Computed values

δ-AuSn [P6₃/mmc] / PBE / unit-cell volume (Z = 2) 96.49 Å³
ZrSi₅C₅Sn [Cm] / PBEsol / unit-cell volume (Z = 2) 321.3 Å³ / volume per atom 13.39 Å³
ScAl₂Sb₃ [P-6m2] / MACE-MPA-0 (machine-learned potential) / unit-cell volume (Z = 1) 144.9 Å³
Ru₂PtGa₄ [Amm2] / r2SCAN / unit-cell volume 393.1 Å³ / number of formula units Z 4
LiCoGe [P4/nmm] / PBE / unit-cell volume (6 atoms) 89.16 Å³
Ga₂SeS [P3m1] / r2SCAN+D3(BJ) / unit-cell volume 183.9 Å³ / number of formula units Z 2
Ga₈P₇As [P3m1] / r2SCAN / unit-cell volume 328.8 Å³ / number of formula units Z 1
FeIr₃ [I4/mmm] / r2SCAN / unit-cell volume (Z = 2) 113.4 Å³
Pb₂RuTaO₆ [P4/mmm] / LDA (remark: doubtful) / unit-cell volume 124.2 Å³ / number of formula units Z 1 / volume per atom 12.42 Å³
CsRb₃H₄Se₄ [P1] / AM05 / unit-cell volume (12 atoms) 376.0 Å³
Ag₂SnF₇ [C2/c] / r2SCAN+rVV10 / unit-cell volume (Z = 4) 522.0 Å³
CsI₂ [C2/m] / HSE06 / unit-cell volume 715.8 Å³ / number of atoms in the cell 12
BeTe3 [P-421m] / PBE / unit-cell volume (Z = 2) 254.7 Å³
strontium dichloride [P-3m1] / vdW-DF3-opt1 / unit-cell volume (Z = 1) 91.58 Å³
A15 Ta₃Sn / r2SCAN / unit-cell volume (Z = 2) 148.3 Å³ / volume per atom 18.54 Å³
Lu17Al15O48 [P-1] / HSEsol / unit-cell volume 794.4 Å³ / number of formula units Z 1
NbRhAl₅ [P4/mmm] / r2SCAN / unit-cell volume 112.3 Å³ / number of formula units Z 1
LaZn3As3 [Pnma] / r2SCAN+rVV10 / unit-cell volume (Z = 4) 589.4 Å³
HfTiNi₂W₂ [Imm2] / r2SCAN+rVV10 / unit-cell volume (12 atoms) 182.5 Å³
La₃Ir₂C₂Sb [Pmmm] / r2SCAN+rVV10 / unit-cell volume (Z = 1) 175.4 Å³ / volume per atom 21.93 Å³
Ba₂Y₂AgAuSe₂Te₄ [Amm2] / vdW-DF3-opt1 / unit-cell volume (Z = 2) 699.5 Å³ / volume per atom 29.15 Å³
Hf2NbTl [Cmcm] / r2SCAN / unit-cell volume 332.9 Å³ / number of atoms in the cell 16
tantalum(III) chloride [C2/m] / LDA / unit-cell volume 342.9 Å³ / number of formula units Z 4
NaMgSb [P4/nmm] / LDA / unit-cell volume (Z = 2) 154.3 Å³